Calculated properties

Crystal; Symmetry; Method; Remark; Heat of formation [eV atom⁻¹]; experiment
Zr3TiRh4; P4/mmm; DFT-r2SCAN; -; -0.78; -
Cr1 V8; I4/mmm; DFT-r2SCAN; -; 0.01; -
Ac1 Fe1 O3; R-3c; DFT-HSE06; -; -2.72; -
AlB2-type TaB2; P6/mmm; MS1; -; -0.57; formation enthalpy = -209.3 kJ/mol (hexagonal)
Cu2NiO3; Pmmn; r2SCAN+U; -; -0.93; -
Hf5 S2 Se10 Zr1; P1; r2SCAN+D3(BJ); -; -1.62; -
Ca1 Ga1 In1 S4; P4/nbm; DFT-r2SCAN; -; -1.19; -
Ga4AlSb5; I-4m2; r2SCAN+rVV10; doubtful: it includes the strain energy of another functional's geometry; -0.20; -
Ge1 P2 Zn1; R3m; BEEF-vdW; doubtful: it includes the strain energy of another functional's geometry; -0.13; Ge1 P2 Zn1 (I-42d): formation enthalpy = -96.7 kJ/mol
C6H7NO3S; P21/c; r2SCAN+rVV10; -; -0.41; -
Nb1 S4 Se2 W2; R3m; r2SCAN+rVV10; -; -0.89; -
Ni3 Rh2; I4/mmm; WC; doubtful: it includes the strain energy of another functional's geometry; 0.07; -
ordered Ba0.5Ca0.5Te; R3m; DFT-r2SCAN; -; -1.94; -
Mo3BN5; P1; DFT-r2SCAN; -; -0.67; -
Hf5Co4Rh; P4/mmm; DFT-r2SCAN; -; -0.51; -
Ag1 Ba1 Cu5 P2; P4/mmm; DFT-r2SCAN; -; -0.36; -